[r2SCAN] Hf2CrB2 [P4/mbm, #127]: Hf 5d partial density of states at the Fermi level per eV per Hf atom = 0.35, Cr 3d partial density of states at the Fermi level per eV per Cr atom = 0.98, B 2p partial density of states at the Fermi level per eV per B atom = 0.10
[r²SCAN+rVV10] Sr2PaS4 [Pbam, #55]: heat of formation = -2.2 eV/atom
[r²SCAN+U] CuCd2V2O8 [P-1]: Vzz(Cu) = -9.40 ×10²¹ V/m², Cu quadrupolar asymmetry parameter ηQ = 0.16, magnitude of the Cu quadrupole coupling constant = 50.0 MHz, highest Cu NQR frequency = 25.1 MHz, Vzz(Cd) = 3.64 ×10²¹ V/m², Cd quadrupolar asymmetry parameter ηQ = 0.66
[r²SCAN+U] Ra2FePaO6 [Fm-3m, #225]: E_hull = 0.0 meV per atom, volumetric mass density = 8.98 g cm⁻³, DFT+SOC formation energy = -3.106 eV/atom
[r²SCAN+U] ZnScCrO4 [Imma, #74]: elastic modulus c44 = 93.2 GPa, elastic modulus c55 = 91.1 GPa, elastic modulus c66 = 60.9 GPa
[r2SCAN] LiNdGe [P-62m]: total solar absorptance of an opaque surface = 52 %, T_lum (film thickness 10 nm) = 20 %, hyperbolic bandwidth = 0.00 eV, mean imaginary part of the interband dielectric function from 800 to 2500 nm = 13
[r²SCAN+U] BiMnFeCmO6 [P21, #4]: heat of formation = -2.1 eV/atom
[r2SCAN] W2MnFe3 [P63/mmc, #194]: resistivity–mean free path product along the worst axis = 14.2 ×10⁻¹⁶ Ω m², spin polarisation of the current = 0.0 %
[r²SCAN+rVV10] P-3m1 Nd2O3(0001) on Fm-3m NaF(100): interfacial work of separation = 0.580 J/m2, shortest film–substrate distance = 2.31 Å, interfacial dipole shift = 1.13 eV
[HSE06] Li3BiMnO6 [C2, #5]: largest absolute integrated magnetization in any Mn atomic sphere = 2.65 μB
[r2SCAN] Ni2RhCu [P4/mmm, #123]: B0 = 210 GPa
[r2SCAN] Ta2NiRh [I4/mmm, #139]: average Bader volume per Ta atom = 14.1 Å^3, average Bader volume per Ni atom = 13.4 Å^3, average Bader volume per Rh atom = 17.8 Å^3
[r2SCAN] Li6CaBr8 [Fm-3m, #225]: E_hull = 23 meV per atom, energy of cohesion = 3.31 eV/atom, volumetric mass density = 3.46 g cm⁻³
[r2SCAN] ThVN3 [R3c], temperature: 300: r2SCAN Boltzmann-transport lattice thermal conductivity κl along the best-conducting direction at 300 K = 5.17 W m⁻¹ K⁻¹, isotope-pure κph at T = 300 K, averaged over directions (BTE, r2SCAN) = 5.09 W m⁻¹ K⁻¹, Γ_4ph/Γ_total of heat-carrying phonons at 300 K (r2SCAN, BTE) = 5.6 %, r2SCAN BTE mean free path Λ50 at 50% thermal conductivity accumulation at 300 K = 26.5 nm, lattice thermal conductivity along the a axis at 300 K from the Boltzmann transport equation with r2SCAN = 5.04 W m⁻¹ K⁻¹, component of the lattice thermal conductivity tensor along b at 300 K (DFT-r2SCAN, BTE) = 5.04 W m⁻¹ K⁻¹
[PBEsol] Mg6SSe5 [C2/m, #12]: cell volume per atom = 20 Å3/atom
[r2SCAN] Bi(SO4)F [Pnma, #62]: CBM effective mass = 1.30 m_e
[r²SCAN+U] Pb3FeF9·H2O [P-1]: elastic modulus c44 = 22.7 GPa, elastic modulus c55 = 27.6 GPa, elastic modulus c66 = 31.3 GPa, elastic modulus c14 = 4.5 GPa, elastic modulus c15 = 4.3 GPa, elastic modulus c16 = -1.7 GPa
[r²SCAN shifted to the HSE06 gap] Cs3KCd2Pb2 [Pm, #6]: RI (long-wavelength limit) = 3.43, optical permittivity ε_opt = 11.8, index of refraction at 589 nm = 3.59, birefringence Δn at long wavelengths = 0.798, optical anisotropy Δn (589 nm) = 0.957, photon energy at which the direct absorption coefficient reaches 1 μm⁻¹ = 0.68 eV
[r²SCAN+rVV10] Ba6As3O [Cmc21, #36], absolute temperature 300 K (remark: metallic, and in good metals electrons carry most of the heat; the lattice part leaves out scattering by electrons, so may be too high): κ_lat = 0.88 W m⁻¹ K⁻¹, κL (isotopically pure) = 0.88 W m⁻¹ K⁻¹, lattice contribution to the thermal conductivity with 100 nm grains = 0.67 W m⁻¹ K⁻¹, thermal diffusivity of the lattice = 0.83 mm²/s, CV = 1.06 MJ/(m³ K), Cv-weighted anharmonic phonon linewidth as % of frequency = 3.0
[r2SCAN] Mg2ScSbO6 [R-3], (0001) surface: specific surface energy = 1.4 J/m2
[r2SCAN] InS [Pnnm], neutral In vacancy, In-rich: ΔEf without atomic relaxation = 4.63 eV, ΔM_tot = 1 μB
[HSE06] Sc4Cr2Si3C3 [C2/c, #15]: computed energy band gap = 0.0 eV
[r²SCAN+rVV10 with HSE06 band edges] Ge4Se3S [P-1, #2], substitutional lanthanum on the germanium site, 2i, frac. coords. 0.24 0.87 0.38, growth conditions minimizing the defect's E_form (remark: further charges may be stable): ΔEf(q = +1) with the Fermi energy at the VBM = 0.52 eV, ΔEf(q = 0) with the Fermi energy at the VBM = 1.96 eV
[r2SCAN] SrAgCuSi2 [I-4m2], Zn substituting for Ag, 1 in 5: lattice parameter a = 4.267 Å, c-axis length = 10.22 Å, average nearest-neighbor distance at the 4-coordinate dopant site = 2.495 Å, change in average atomic volume = -0.757 %